When CaAl2Si2-type BaCd2As2 [P-3m1] (temperature: 600) is calculated with self-consistent phonons (a learned potential corrected by r2SCAN+rVV10, on DFT's structure as the potential relaxed it when warm), the SCPH lowest static phonon frequency of the superlattice at 600 K with an interatomic potential corrected to the r2SCAN level is 20 1/cm, the lowest cell-doubling ω_static (SCPH, 600 K, r2SCAN-corrected MLP) is 33 1/cm, the lowest static optical phonon frequency at Γ (SCPH, r²SCAN-corrected potential, 600 K) is 56 1/cm, the anharmonicity measure σ at 600 K from SCPH with an r2SCAN+rVV10-corrected potential is 0.35, the vibrational free energy F_vib at T = 600 K (SCPH, r²SCAN-corrected ML potential) is -215.1 meV per atom and the vibrational entropy at 600 K from SCPH with an r2SCAN-corrected machine-learning potential is 299.0 J/(mol K).